Calculated properties

Ti replacing Al (site 1 of 2) in InAl2As3 in Cc, no. 9 (1 in 12) was studied in HSE (remark: doubtful), where its calculated widest gap near the Fermi level equals 1.801 eV.